Calculated properties

## monoclinic LaMnAl11 (C2/m)
DFT (r2SCAN) results
single-crystal elastic constant C46: -8.5 GPa

## monoclinic Ag5Al2F12 (C2/m)
DFT (r2SCAN) results
single-crystal elastic constant C46: 1.9 GPa

## monoclinic La2NiGeO6 (C2/m)
r2SCAN+U results
single-crystal elastic constant C46: -35.2 GPa

## YZr5Ru6 (Cmmm)
DFT (r2SCAN) results
single-crystal elastic constant C11: 283 GPa
single-crystal elastic constant C12: 154 GPa
single-crystal elastic constant C13: 97.9 GPa
single-crystal elastic constant C22: 282 GPa
single-crystal elastic constant C23: 96.6 GPa
single-crystal elastic constant C33: 338 GPa

## orthorhombic FePd3 (Pmmn)
DFT (r2SCAN) results
single-crystal elastic constant C11: 298 GPa
single-crystal elastic constant C12: 126 GPa
single-crystal elastic constant C13: 138 GPa
single-crystal elastic constant C22: 267 GPa
single-crystal elastic constant C23: 151 GPa
single-crystal elastic constant C33: 267 GPa

## rhombohedral Sc2BiS (R-3m)
DFT (r2SCAN) results
single-crystal elastic constant C11: 133 GPa
single-crystal elastic constant C12: 39.7 GPa
single-crystal elastic constant C13: 60.7 GPa
single-crystal elastic constant C33: 139 GPa
single-crystal elastic constant C44: 63.5 GPa
single-crystal elastic constant C14: 15.8 GPa

## triclinic NiSnF4 (P-1)
r2SCAN+U results
single-crystal elastic constant C24: 7.1 GPa
single-crystal elastic constant C25: 8.3 GPa
single-crystal elastic constant C26: 4.7 GPa
single-crystal elastic constant C34: 0.7 GPa
single-crystal elastic constant C35: 15.8 GPa
single-crystal elastic constant C36: 2.3 GPa

## Zr3C2 (P-3m1)
DFT (r2SCAN) results
single-crystal elastic constant C11: 331 GPa
single-crystal elastic constant C12: 93.0 GPa
single-crystal elastic constant C13: 64.5 GPa
single-crystal elastic constant C33: 236 GPa
single-crystal elastic constant C44: 19.8 GPa
single-crystal elastic constant C14: -18.8 GPa

## Rh3Pt7 (C2/m)
DFT (r2SCAN) results
single-crystal elastic constant C46: 0.4 GPa

## trigonal SbB2O4F (P32)
DFT (r2SCAN) results
single-crystal elastic constant C15: -10.1 GPa

## orthorhombic RaGe6N8 (Imm2)
DFT (r2SCAN) results
single-crystal elastic constant C11: 227 GPa
single-crystal elastic constant C12: 80.7 GPa
single-crystal elastic constant C13: 68.3 GPa
single-crystal elastic constant C22: 258 GPa
single-crystal elastic constant C23: 63.4 GPa
single-crystal elastic constant C33: 296 GPa

## orthorhombic ZrNb3B4 (Pmm2)
DFT (r2SCAN) results
single-crystal elastic constant C11: 508 GPa
single-crystal elastic constant C12: 141 GPa
single-crystal elastic constant C13: 126 GPa
single-crystal elastic constant C22: 462 GPa
single-crystal elastic constant C23: 135 GPa
single-crystal elastic constant C33: 427 GPa

## Hf2MoPt (Fm-3m)
DFT (r2SCAN) results
single-crystal elastic constant C11: 330 GPa
single-crystal elastic constant C12: 119 GPa
single-crystal elastic constant C44: 80.6 GPa

## triclinic C17H22N2O2 (P1)
r2SCAN+rVV10 results
single-crystal elastic constant C11: 31.9 GPa
single-crystal elastic constant C12: 12.2 GPa
single-crystal elastic constant C13: 9.5 GPa
single-crystal elastic constant C22: 24.6 GPa
single-crystal elastic constant C23: 11.9 GPa
single-crystal elastic constant C33: 21.1 GPa

## triclinic Gd3Y5O12 (P1)
DFT (r2SCAN) results
single-crystal elastic constant C11: 239 GPa
single-crystal elastic constant C12: 99.1 GPa
single-crystal elastic constant C13: 99.1 GPa
single-crystal elastic constant C22: 234 GPa
single-crystal elastic constant C23: 104 GPa
single-crystal elastic constant C33: 235 GPa

## Pd4Ag4Au (I4/mmm)
DFT (r2SCAN) results
single-crystal elastic constant C11: 223 GPa
single-crystal elastic constant C12: 85.1 GPa
single-crystal elastic constant C13: 121 GPa
single-crystal elastic constant C33: 178 GPa
single-crystal elastic constant C44: 60.5 GPa
single-crystal elastic constant C66: 22.8 GPa